Calculated properties

r2SCAN predicts that Li4Se3S (space group P3m1, #156) has a cell volume (8 atoms) of 149.7 Å³.